DFT results

Crystal & Symmetry & Method & Remark & Formation energy from the elements [eV/atom] \\
\hline
Y4ZnIn3 & P4/mmm, #123 & r2SCAN meta-GGA & - & -0.56 \\
BaCu2Si & Pmmn, #59 & MACE-MPA-0 (machine-learned potential) & - & -0.26 \\
ordered Ga0.2Sc0.8N & I4/m, #87 & SevenNet-l3i5 (machine-learned potential) & - & -1.56 \\
RhPd8Zn2 & C2/m & r2SCAN meta-GGA & - & -0.22 \\
Y2RhIrZn & Imm2, #44 & r2SCAN meta-GGA & - & -0.83 \\
Nb4CrFe3 & P4/mmm, #123 & PET-OMat-S (machine-learned potential) & - & -0.01 \\
ScS2 & C2/m, #12 & r2SCAN meta-GGA & - & -1.76 \\
Ni8Al & I4/mmm, #139 & HSE06 hybrid DFT & doubtful & -0.24 \\
ordered Ba0.5Ca0.5AgSn & Imm2, #44 & r2SCAN meta-GGA & - & -0.56 \\
MnCoSe2 & P-4m2, #115 & HSE06 hybrid DFT & doubtful: it includes the strain energy of another functional's geometry & -0.59 \\
ordered Rb1.5Li0.5CoBr4 & P-3m1, #164 & r²SCAN+U+rVV10 & - & -1.38 \\
LiTiRhPb & F-43m, #216 & GGA-PBEsol & - & -0.44 \\
K3NaMo2O8 & P-3m1 & r2SCAN meta-GGA & - & -2.27 \\
iridium(VI) oxide & R-3c, #167 & MACE-MPA-0 (machine-learned potential) & - & -0.69 \\
FeAu3O6 & C2/m, #12 & r²SCAN+U & - & -0.61 \\
Y2P & P4/nmm, #129 & r2SCAN meta-GGA & - & -1.08 \\
HfTi2Pt4Sb4 & I-42m, #121 & GGA-PBEsol & - & -0.78 \\
Sc2InN & Cmcm, #63 & r2SCAN meta-GGA & - & -1.30 \\
La2ZnGe3 & Fmmm, #69 & r2SCAN meta-GGA & - & -0.78 \\
CsRb2RhO4 & I-4m2 & GGA-PBEsol & - & -1.14 \\
Ga2SiS & P-4m2 & r²SCAN+rVV10 & - & -0.30 \\
Sr3AsP2 & P-62m, #189 & r²SCAN+rVV10 & - & -1.26 \\
Mn3InGaAs4 & Pm, #6 & r²SCAN+rVV10 & - & -0.37 \\
Zr2CoIr & Amm2, #38 & r2SCAN meta-GGA & - & -0.56 \\